At the r2SCAN+rVV10, harmonic level, BaSiTeO6 (space group #149) shows a ratio of the lowest phonon gap's upper edge to its lower (1 if there is no gap) by r2SCAN of 1.08, a zero-point energy by r2SCAN of 79.5 meV per atom and a vibrational entropy at 298 K by r2SCAN of 153.9 J/(mol K).